r2SCAN+rVV10 run on monoclinic URb₃Se₄ (P2/c) finished: centre of gravity of the occupied Se 4p states with respect to the top of the valence band = -1.26 eV
r2SCAN run on δ′-SrSiO3 (P21/c) finished: lattice thermal conductivity along the most conductive direction at 300 K (BTE, r2SCAN) = 2.41 W/m·K
r2SCAN run on orthorhombic Au₂PdMg₅ (Pbam) finished: C11 = 129 GPa, C12 = 37.0 GPa, C13 = 49.5 GPa, C22 = 128 GPa, C23 = 68.1 GPa, C33 = 109 GPa
r2SCAN+rVV10 run on rhombohedral VCr₃GaTe₈ (R3m), at 600 K finished: median mean free path of heat-carrying phonons = 13 nm, median group velocity of heat-carrying phonons = 1.8 km s⁻¹, median lifetime of heat-carrying phonons = 6.1 ps
PET-OMat-S (machine-learned potential) run on In2Ga2PSb3 (P3m1), on the lattice of In2Ga2AsSb3 finished: K_0 = 37 GPa
rVV10 run on 2H-NbS2 (P63/mmc), +2% uniaxial strain along [11-20] finished: mean atomic volume = 19.9 Å³/atom
r2SCAN run on Ni2AuSn2Sb2 (R-3m) finished: hyperbolic bandwidth = 0.00 eV, mean imaginary dielectric constant ε₂ due to interband transitions at wavelengths of 800 to 2500 nm = 38
r2SCAN run on orthorhombic Ti₅Si₂As₂ (Cmce) finished: ε_1 at 633 nm = 2.0, imaginary part of the dielectric function at 633 nm = 15
r2SCAN + spin-orbit coupling run on HfNi15 (P4/mmm) finished: magnetic polarization J (spin only) = 0.61 T
rev-vdW-DF2 run on monoclinic InBa₃N (C2/m) finished: formation enthalpy = -0.55 eV/atom
r2SCAN run on orthorhombic Na₂SiO₃ (Cmc2₁), at 300 K finished: κ_L along a in a single 100 nm grain = 3.3 W/m·K, κ_L ∥ b (within one 100 nm grain) = 3.6 W/m·K, lattice contribution to the thermal conductivity along c within one grain of size 100 nm = 5.8 W/m·K
r2SCAN+U run on triclinic W₄MgSr₆O₁₈ (P1) finished: Weiss constant θ = -4.9 K
r2SCAN run on monoclinic Pt₂RuV₂ (C2/m) finished: maximum local spin magnetic moment μ_spin within a sphere = 1.12 Bohr magnetons
PET-MAD-S 1.6 (machine-learned potential) run on triclinic WScY₅O₁₂ (P1) finished: mean atomic volume = 13.2 Å³/atom
r2SCAN run on LuMoO4Br (P-1) finished: C44 = 17.7 GPa, C55 = 28.3 GPa, C66 = 20.5 GPa, C14 = 2.0 GPa, C15 = 5.1 GPa, C16 = 3.3 GPa
r2SCAN run on monoclinic Th₆AsP₂S₃ (C2/m) finished: plasma frequency ω_p = 4.80 eV, root mean square (RMS) electron velocity on the Fermi surface = 6.21 ×10⁵ m/s, product of resistivity and mean free path = 14.2 ×10⁻¹⁶ Ω m², plasma frequency along the direction where it is lowest = 4.50 eV, maximum Drude plasma frequency = 4.98 eV, resistivity × MFP along the best axis = 13.5 ×10⁻¹⁶ Ω m²
r2SCAN run on SrPdPt2 (R-3m) finished: formation enthalpy = -0.74 eV/atom
r2SCAN+rVV10 run on monoclinic ZnSr₂Li₂ (C2/c) finished: mean atomic volume = 30.6 Å³/atom
r2SCAN-L run on monoclinic Al₆PtCuRu₄ (C2/m) finished: formation enthalpy = -0.77 eV/atom
r2SCAN+U run on triclinic Li₃FeVP₂O₁₀H₂ (P1) finished: average iron spin moment with its induced spin polarisation included = 4 Bohr magnetons, average vanadium spin moment with its induced spin polarisation included = 2 Bohr magnetons
HSE12 run on Au2NiSn (P4/nmm) (remark: doubtful: it relaxed to a cell whose proportions differ from the given one's by over 8%) finished: near-Fermi-level density of states (DOS, window half-width ≈ 0.2 eV) = 0.273 states/eV per atom
rev-vdW-DF2 run on tetragonal Rh₂TaMg (110) surface (P4/mmm), 10.7 Å film finished: near-Fermi-level density of states (DOS, window half-width ≈ 0.2 eV) = 0.673 states/eV per atom
r2SCAN run on orthorhombic Ir₂RhLaB₂ (Cmmm) finished: bulk resistivity times mean free path along the axis where the product is largest = 25.5 ×10⁻¹⁶ Ω m²
r2SCAN+rVV10 run on tetragonal La₄AsS₃ (I4/mmm) finished: NN La–S separation = 2.95 Å, NN La–As separation = 2.98 Å
HSE06 run on rhombohedral Bi₃Ni₂ (R3̄c) finished: calculated E_g = 0.00 eV
r2SCAN run on orthorhombic Al₃IrNb₁₂ (Pmmm) finished: bare intraband plasma frequency ħω_p = 2.98 eV, lowest principal unscreened plasma frequency = 2.70 eV, first (lowest) plasmon energy = 19.73 eV, plasmonic figure of merit −ε′/ε″ at 633 nm = 0.20, opaque-surface solar absorptance α_sol = 34 %, daylight transmission at 10 nm thickness = 15 %
r2SCAN run on Ni3In (P63/mmc), at 300 K finished: median mean free path of heat-carrying phonons = 13 nm, median group velocity of heat-carrying phonons = 2.4 km s⁻¹, median lifetime of heat-carrying phonons = 4.8 ps
r2SCAN run on Th2O(PO4)2 (Cmce) finished: number of electrons in occupied 6d states per Th atom = 1.3, centre of gravity of the occupied Th 6d states with respect to the top of the valence band = -2.97 eV, number of electrons in occupied 5f states per Th atom = 0.6, centre of gravity of the occupied Th 5f states with respect to the top of the valence band = -1.68 eV, number of electrons in occupied 3p states per P atom = 1.0, centre of gravity of the occupied P 3p states with respect to the top of the valence band = -4.85 eV
r2SCAN+rVV10 with HSE06 band edges run on Mg2In2Se5 (P-3m1), Mg vacancy, in the growth that favours it most finished: defect formation energy E^f for a mid-gap Fermi level = 1.74 eV
r2SCAN run on Ti2PdPtCu2In2 (P-4m2) finished: optical absorption per unit volume of a small spherical particle in water between 400 and 700 nm = 12 μm²/μm³, optical absorption per unit volume of a small spherical particle in water between 700 and 1350 nm = 5.2 μm²/μm³
r2SCAN+rVV10 run on hexagonal Mn₃RbSb₅ (P6/mmm) finished: Fermi-level density of states g(E_F) in the presence of SOC = 0.39 per eV per atom
r2SCAN+rVV10 run on rhombohedral ordered Ta₀.₂₅Nb₀.₇₅S₂ (R3̄m) finished: NN Ta–S separation = 2.46 Å, NN Nb–S separation = 2.48 Å